Simulation summary

[r2SCAN] Ba2Pt2Cu (Immm): Ba 5d projected DOS at the Fermi level (states/eV per Ba atom) = 0.31, Pt 5d projected DOS at the Fermi level (states/eV per Pt atom) = 0.15, Cu 3d projected DOS at the Fermi level (states/eV per Cu atom) = 0.075
[r2SCAN] ordered Hf0.5Ti0.5Fe2 (F-43m): Hf 5d projected DOS at the Fermi level (states/eV per Hf atom) = 0.52, Ti 3d projected DOS at the Fermi level (states/eV per Ti atom) = 0.63, Fe 3d projected DOS at the Fermi level (states/eV per Fe atom) = 0.41
[r2SCAN] Mn4Rh8Ga3Ge (R-3m): Mn 3d projected DOS at the Fermi level (states/eV per Mn atom) = 0.30, Rh 4d projected DOS at the Fermi level (states/eV per Rh atom) = 0.23, Ga 4s projected DOS at the Fermi level (states/eV per Ga atom) = 0.017, Ga 4p projected DOS at the Fermi level (states/eV per Ga atom) = 0.11, Ge 4s projected DOS at the Fermi level (states/eV per Ge atom) = 0.016, Ge 4p projected DOS at the Fermi level (states/eV per Ge atom) = 0.11
[r2SCAN] Hf4In2BN (P-3m1): Hf 5d projected DOS at the Fermi level (states/eV per Hf atom) = 0.53, In 5s projected DOS at the Fermi level (states/eV per In atom) = 0.028, In 5p projected DOS at the Fermi level (states/eV per In atom) = 0.15, B 2p projected DOS at the Fermi level (states/eV per B atom) = 0.10, N 2p projected DOS at the Fermi level (states/eV per N atom) = 0.031
[r2SCAN] Ca2Au4Ga3Sn (P-4m2): Ca 3d projected DOS at the Fermi level (states/eV per Ca atom) = 0.37, Au 5d projected DOS at the Fermi level (states/eV per Au atom) = 0.10, Ga 4s projected DOS at the Fermi level (states/eV per Ga atom) = 0.070, Ga 4p projected DOS at the Fermi level (states/eV per Ga atom) = 0.51, Sn 5s projected DOS at the Fermi level (states/eV per Sn atom) = 0.065, Sn 5p projected DOS at the Fermi level (states/eV per Sn atom) = 0.38
[r2SCAN] Ti5Bi2As2 (Cmce): Ti 3d projected DOS at the Fermi level (states/eV per Ti atom) = 0.95, Bi 6s projected DOS at the Fermi level (states/eV per Bi atom) = 0.009, Bi 6p projected DOS at the Fermi level (states/eV per Bi atom) = 0.20, As 4s projected DOS at the Fermi level (states/eV per As atom) = 0.010, As 4p projected DOS at the Fermi level (states/eV per As atom) = 0.069
[r2SCAN] Zr3Ag2Ga4 (C2/m): Zr 4d projected DOS at the Fermi level (states/eV per Zr atom) = 0.90, Ag 4d projected DOS at the Fermi level (states/eV per Ag atom) = 0.085, Ga 4s projected DOS at the Fermi level (states/eV per Ga atom) = 0.008, Ga 4p projected DOS at the Fermi level (states/eV per Ga atom) = 0.19
[r2SCAN] Sr2ScNi3As4 (P-4m2): Sr 4d projected DOS at the Fermi level (states/eV per Sr atom) = 0.12, Sc 3d projected DOS at the Fermi level (states/eV per Sc atom) = 0.42, Ni 3d projected DOS at the Fermi level (states/eV per Ni atom) = 0.70, As 4s projected DOS at the Fermi level (states/eV per As atom) = 0.022, As 4p projected DOS at the Fermi level (states/eV per As atom) = 0.25
[r2SCAN] Y2ScAs3 (P-3m1): Y 4d projected DOS at the Fermi level (states/eV per Y atom) = 0.098, Sc 3d projected DOS at the Fermi level (states/eV per Sc atom) = 0.10, As 4s projected DOS at the Fermi level (states/eV per As atom) = 0.00, As 4p projected DOS at the Fermi level (states/eV per As atom) = 0.073
[r2SCAN] Cu3TeS4 (Pmn21): Cu 3d projected DOS at the Fermi level (states/eV per Cu atom) = 0.60, Te 5s projected DOS at the Fermi level (states/eV per Te atom) = 0.22, Te 5p projected DOS at the Fermi level (states/eV per Te atom) = 0.11, S 3p projected DOS at the Fermi level (states/eV per S atom) = 0.79
[r2SCAN] Pd21Ge8 (I41/a): Pd 4d projected DOS at the Fermi level (states/eV per Pd atom) = 0.20, Ge 4s projected DOS at the Fermi level (states/eV per Ge atom) = 0.053, Ge 4p projected DOS at the Fermi level (states/eV per Ge atom) = 0.32
[r2SCAN] ZnAuO2 (R-3m): Zn 3d projected DOS at the Fermi level (states/eV per Zn atom) = 0.26, Au 5d projected DOS at the Fermi level (states/eV per Au atom) = 0.61, O 2p projected DOS at the Fermi level (states/eV per O atom) = 0.77
[r2SCAN] LaMgZn11 (C2/m): La 5d projected DOS at the Fermi level (states/eV per La atom) = 0.57, La 4f projected DOS at the Fermi level (states/eV per La atom) = 0.077, Zn 3d projected DOS at the Fermi level (states/eV per Zn atom) = 0.004
[r2SCAN] KNi2In9 (P6/mmm): Ni 3d projected DOS at the Fermi level (states/eV per Ni atom) = 0.42, In 5s projected DOS at the Fermi level (states/eV per In atom) = 0.12, In 5p projected DOS at the Fermi level (states/eV per In atom) = 0.17
[r2SCAN] WMo2Cr (F-43m): W 5d projected DOS at the Fermi level (states/eV per W atom) = 0.26, Mo 4d projected DOS at the Fermi level (states/eV per Mo atom) = 0.34, Cr 3d projected DOS at the Fermi level (states/eV per Cr atom) = 0.52
[r2SCAN] La3AlGe2 (Pnma): La 5d projected DOS at the Fermi level (states/eV per La atom) = 0.80, La 4f projected DOS at the Fermi level (states/eV per La atom) = 0.062, Al 3p projected DOS at the Fermi level (states/eV per Al atom) = 0.17, Ge 4s projected DOS at the Fermi level (states/eV per Ge atom) = 0.014, Ge 4p projected DOS at the Fermi level (states/eV per Ge atom) = 0.18
[r2SCAN] Ta4Nb5Pt2 (C2/m): Ta 5d projected DOS at the Fermi level (states/eV per Ta atom) = 0.65, Nb 4d projected DOS at the Fermi level (states/eV per Nb atom) = 0.63, Pt 5d projected DOS at the Fermi level (states/eV per Pt atom) = 0.29
[r2SCAN] NaHg6F12 (R-3): Hg 5d projected DOS at the Fermi level (states/eV per Hg atom) = 0.001, F 2p projected DOS at the Fermi level (states/eV per F atom) = 0.027
[r2SCAN] La2CoNi3Ge4 (P-4m2): La 5d projected DOS at the Fermi level (states/eV per La atom) = 0.66, La 4f projected DOS at the Fermi level (states/eV per La atom) = 0.081, Co 3d projected DOS at the Fermi level (states/eV per Co atom) = 0.77, Ni 3d projected DOS at the Fermi level (states/eV per Ni atom) = 0.51, Ge 4s projected DOS at the Fermi level (states/eV per Ge atom) = 0.037, Ge 4p projected DOS at the Fermi level (states/eV per Ge atom) = 0.34
[r2SCAN] AgRhO3 (R-3): Ag 4d projected DOS at the Fermi level (states/eV per Ag atom) = 0.41, Rh 4d projected DOS at the Fermi level (states/eV per Rh atom) = 1.04, O 2p projected DOS at the Fermi level (states/eV per O atom) = 0.43
[r2SCAN] SrLaPd2As2 (P-3m1): Sr 4d projected DOS at the Fermi level (states/eV per Sr atom) = 0.11, La 5d projected DOS at the Fermi level (states/eV per La atom) = 0.21, La 4f projected DOS at the Fermi level (states/eV per La atom) = 0.043, Pd 4d projected DOS at the Fermi level (states/eV per Pd atom) = 0.21, As 4s projected DOS at the Fermi level (states/eV per As atom) = 0.011, As 4p projected DOS at the Fermi level (states/eV per As atom) = 0.28
[r²SCAN+U+rVV10] PbMnO3 (P2/c): Pb 6s projected DOS at the Fermi level (states/eV per Pb atom) = 0.10, Pb 6p projected DOS at the Fermi level (states/eV per Pb atom) = 0.068, Mn 3d projected DOS at the Fermi level (states/eV per Mn atom) = 0.57, O 2p projected DOS at the Fermi level (states/eV per O atom) = 0.28
[r²SCAN+rVV10] Li3Pb2NpSe6 (C2/m): Pb 6s projected DOS at the Fermi level (states/eV per Pb atom) = 0.27, Pb 6p projected DOS at the Fermi level (states/eV per Pb atom) = 0.040, Np 6d projected DOS at the Fermi level (states/eV per Np atom) = 0.13, Np 5f projected DOS at the Fermi level (states/eV per Np atom) = 0.48, Se 4p projected DOS at the Fermi level (states/eV per Se atom) = 0.39
[r2SCAN] Sc6NbAl3 (P21/m): Sc 3d projected DOS at the Fermi level (states/eV per Sc atom) = 0.94, Nb 4d projected DOS at the Fermi level (states/eV per Nb atom) = 0.97, Al 3p projected DOS at the Fermi level (states/eV per Al atom) = 0.27